At the r2SCAN+rVV10 level, BaAu2Se2 [Fmmm] shows a shear modulus of 19 GPa and a Young's modulus (Y) of 51 GPa.